| crystal | symmetry | theory | result |
|---|---|---|---|
| Ag$_{2}$NpSe$_{3}$ | P31m | r2SCAN+rVV10 | m*$_{DOS}$ (electrons) 14 m_e; conduction band effective density of states N$_{c}$ at 300 K 1.3e+21 cm⁻³; gap to the next-higher conduction band in the same spin channel 0.03 eV; hole effective mass 4.1 m_e; hole density-of-states effective mass 7.3 m_e; 300 K effective density of valence-band states N$_{V}$ 4.9e+20 cm⁻³ |
| LiMnCrF6 | P-31c | r2SCAN+U | m*$_{DOS}$ (electrons) 21 m_e; conduction band effective density of states N$_{c}$ at 300 K 2.3e+21 cm⁻³; gap to the next-higher conduction band in the same spin channel 0.00 eV; separation between the spin-up and spin-down conduction band minima 0.74 eV; hole effective mass 39 m_e; hole density-of-states effective mass 21 m_e |
| WTe$_{2}$ (tungsten ditelluride) | R3m | r2SCAN+rVV10 | m*$_{DOS}$ (electrons) 2.3 m_e; conduction band effective density of states N$_{c}$ at 300 K 8.5e+19 cm⁻³; E$_{CB2}$ − E$_{CB1}$ 0.79 eV; hole effective mass 1.1 m_e; hole density-of-states effective mass 1.4 m_e; 300 K effective density of valence-band states N$_{V}$ 4e+19 cm⁻³ |
| C6H12Cl2CuN4O4 | P21/c | r2SCAN+rVV10 | m*$_{DOS}$ (electrons) 19 m_e; conduction band effective density of states N$_{c}$ at 300 K 2e+21 cm⁻³; gap to the next-higher conduction band in the same spin channel 0.00 eV; separation between the spin-up and spin-down conduction band minima 2.31 eV; hole effective mass 18 m_e; hole density-of-states effective mass 13 m_e |
| NaEu(C$_{2}$O$_{4}$)(SO$_{3}$)·3H$_{2}$O | P$\bar{1}$ | r2SCAN+rVV10 | m*$_{DOS}$ (electrons) 8.4 m_e; conduction band effective density of states N$_{c}$ at 300 K 6.1e+20 cm⁻³; gap to the next-higher conduction band in the same spin channel 0.00 eV; separation between the spin-up and spin-down conduction band minima 3.27 eV; hole density-of-states effective mass 11 m_e; 300 K effective density of valence-band states N$_{V}$ 9.4e+20 cm⁻³ |
| Ca$_{3}$Cr$_{2}$O$_{8}$ (calcium chromate(V)) | C2 | r2SCAN+U | m*$_{DOS}$ (electrons) 9.3 m_e; conduction band effective density of states N$_{c}$ at 300 K 7.1e+20 cm⁻³; gap to the next-higher conduction band in the same spin channel 0.01 eV; separation between the spin-up and spin-down conduction band minima 0.92 eV; hole effective mass 8.6 m_e; hole density-of-states effective mass 7.3 m_e |
| C$_{16}$H$_{16}$NO$_{2}$Ru | P$\bar{1}$ | r2SCAN+rVV10 | m*$_{DOS}$ (electrons) 12 m_e; conduction band effective density of states N$_{c}$ at 300 K 1e+21 cm⁻³; E$_{CB2}$ − E$_{CB1}$ 0.40 eV; hole effective mass 17 m_e; hole density-of-states effective mass 9.5 m_e; 300 K effective density of valence-band states N$_{V}$ 7.4e+20 cm⁻³ |
| K$_{3}$TlSc$_{2}$O$_{6}$ | C2/m | r²SCAN | m*$_{DOS}$ (electrons) 0.66 m_e; conduction band effective density of states N$_{c}$ at 300 K 1.3e+19 cm⁻³; E$_{CB2}$ − E$_{CB1}$ 2.37 eV; hole effective mass 3.7 m_e; hole density-of-states effective mass 10 m_e; 300 K effective density of valence-band states N$_{V}$ 8.3e+20 cm⁻³ |
| C$_{9}$H$_{14}$Br$_{4}$ | P$\bar{1}$ | r2SCAN+rVV10 | m*$_{DOS}$ (electrons) 3.6 m_e; conduction band effective density of states N$_{c}$ at 300 K 1.7e+20 cm⁻³; E$_{CB2}$ − E$_{CB1}$ 0.06 eV; hole effective mass 9.2 m_e; hole density-of-states effective mass 8.5 m_e; 300 K effective density of valence-band states N$_{V}$ 6.3e+20 cm⁻³ |
| CsBiPdF$_{6}$ | Cm | r²SCAN | m*$_{DOS}$ (electrons) 1.9 m_e; conduction band effective density of states N$_{c}$ at 300 K 6.7e+19 cm⁻³; E$_{CB2}$ − E$_{CB1}$ 2.38 eV; hole effective mass 3.6 m_e; hole density-of-states effective mass 3.4 m_e; 300 K effective density of valence-band states N$_{V}$ 1.6e+20 cm⁻³ |
| Ba$_{3}$Cr$_{2}$WO$_{9}$ | P6$_{3}$/mmc | r2SCAN+U | m*$_{DOS}$ (electrons) 5.4 m_e; conduction band effective density of states N$_{c}$ at 300 K 3.1e+20 cm⁻³; gap to the next-higher conduction band in the same spin channel 0.00 eV; hole effective mass 8.5 m_e; hole density-of-states effective mass 11 m_e; 300 K effective density of valence-band states N$_{V}$ 8.6e+20 cm⁻³ |
| K$_{3}$VS$_{4}$ (potassium tetrathiovanadate) | Pnma | r2SCAN+rVV10 | m*$_{DOS}$ (electrons) 3.1 m_e; conduction band effective density of states N$_{c}$ at 300 K 1.4e+20 cm⁻³; E$_{CB2}$ − E$_{CB1}$ 0.00 eV; hole effective mass 2.3 m_e; hole density-of-states effective mass 2.1 m_e; 300 K effective density of valence-band states N$_{V}$ 7.7e+19 cm⁻³ |
| Rb$_{3}$AgTe$_{2}$ | R$\bar{3}$c | r2SCAN+rVV10 | m*$_{DOS}$ (electrons) 0.35 m_e; conduction band effective density of states N$_{c}$ at 300 K 5.1e+18 cm⁻³; E$_{CB2}$ − E$_{CB1}$ 0.88 eV; hole effective mass 8.5 m_e; hole density-of-states effective mass 13 m_e; 300 K effective density of valence-band states N$_{V}$ 1.1e+21 cm⁻³ |
| Ra$_{2}$BiAmO$_{6}$ | C2/m | r²SCAN | m*$_{DOS}$ (electrons) 5.4 m_e; conduction band effective density of states N$_{c}$ at 300 K 3.2e+20 cm⁻³; gap to the next-higher conduction band in the same spin channel 0.09 eV; hole effective mass 0.79 m_e; hole density-of-states effective mass 0.84 m_e; 300 K effective density of valence-band states N$_{V}$ 1.9e+19 cm⁻³ |
| YCrW$_{2}$O$_{8}$ | P2/c | r2SCAN+U | m*$_{DOS}$ (electrons) 1.4 m_e; conduction band effective density of states N$_{c}$ at 300 K 4.4e+19 cm⁻³; gap to the next-higher conduction band in the same spin channel 0.27 eV; separation between the spin-up and spin-down conduction band minima 1.01 eV; hole effective mass 3.1 m_e; hole density-of-states effective mass 3.5 m_e |
| HoErGeBr$_{2}$ | P3m1 | r2SCAN+rVV10 | m*$_{DOS}$ (electrons) 1.0 m_e; conduction band effective density of states N$_{c}$ at 300 K 2.6e+19 cm⁻³; E$_{CB2}$ − E$_{CB1}$ 2.53 eV; hole effective mass 1.0 m_e; hole density-of-states effective mass 2.3 m_e; 300 K effective density of valence-band states N$_{V}$ 8.9e+19 cm⁻³ |
| CrTi3(PO4)6 | R3 | r²SCAN | m*$_{DOS}$ (electrons) 10 m_e; conduction band effective density of states N$_{c}$ at 300 K 8.5e+20 cm⁻³; E$_{CB2}$ − E$_{CB1}$ 0.01 eV; hole effective mass 8.4 m_e; hole density-of-states effective mass 15 m_e; 300 K effective density of valence-band states N$_{V}$ 1.5e+21 cm⁻³ |
| Rb2NiF6 | Fm-3m | r2SCAN+U | m*$_{DOS}$ (electrons) 8.6 m_e; conduction band effective density of states N$_{c}$ at 300 K 6.3e+20 cm⁻³; E$_{CB2}$ − E$_{CB1}$ 0.11 eV; hole effective mass 19 m_e; hole density-of-states effective mass 35 m_e; 300 K effective density of valence-band states N$_{V}$ 5.2e+21 cm⁻³ |
| BaPdSeO6 | P312 | r²SCAN | m*$_{DOS}$ (electrons) 3.2 m_e; conduction band effective density of states N$_{c}$ at 300 K 1.4e+20 cm⁻³; E$_{CB2}$ − E$_{CB1}$ 0.52 eV; hole effective mass 4.1 m_e; hole density-of-states effective mass 5.4 m_e; 300 K effective density of valence-band states N$_{V}$ 3.2e+20 cm⁻³ |
| Tl$_{3}$NbSe$_{3}$S | R3m | r2SCAN+rVV10 | m*$_{DOS}$ (electrons) 4.5 m_e; conduction band effective density of states N$_{c}$ at 300 K 2.4e+20 cm⁻³; E$_{CB2}$ − E$_{CB1}$ 0.00 eV; hole effective mass 0.66 m_e; hole density-of-states effective mass 1.6 m_e; 300 K effective density of valence-band states N$_{V}$ 5.2e+19 cm⁻³ |
| SrEuSi$_{2}$N$_{4}$ | I$\bar{4}$ | r²SCAN | m*$_{DOS}$ (electrons) 3.6 m_e; conduction band effective density of states N$_{c}$ at 300 K 1.7e+20 cm⁻³; gap to the next-higher conduction band in the same spin channel 0.30 eV; separation between the spin-up and spin-down conduction band minima 0.48 eV; hole effective mass 48 m_e; hole density-of-states effective mass 26 m_e |
| Ba$_{5}$SiO$_{4}$Br$_{6}$ (barium bromosilicate) | C2/c | r2SCAN+rVV10 | m*$_{DOS}$ (electrons) 0.56 m_e; conduction band effective density of states N$_{c}$ at 300 K 1e+19 cm⁻³; E$_{CB2}$ − E$_{CB1}$ 0.14 eV; hole effective mass 5.0 m_e; hole density-of-states effective mass 4.0 m_e; 300 K effective density of valence-band states N$_{V}$ 2e+20 cm⁻³ |
| Pb$_{3}$(SeO$_{3}$)$_{2}$Cl$_{2}$ | C2/c | r²SCAN | m*$_{DOS}$ (electrons) 0.47 m_e; conduction band effective density of states N$_{c}$ at 300 K 8e+18 cm⁻³; E$_{CB2}$ − E$_{CB1}$ 0.50 eV; hole effective mass 1.1 m_e; hole density-of-states effective mass 1.3 m_e; 300 K effective density of valence-band states N$_{V}$ 3.7e+19 cm⁻³ |
| Ru(NH3)2(NO)Cl3 | P21/c | r2SCAN+rVV10 | m*$_{DOS}$ (electrons) 6.0 m_e; conduction band effective density of states N$_{c}$ at 300 K 3.6e+20 cm⁻³; E$_{CB2}$ − E$_{CB1}$ 0.00 eV; hole effective mass 12 m_e; hole density-of-states effective mass 11 m_e; 300 K effective density of valence-band states N$_{V}$ 8.7e+20 cm⁻³ |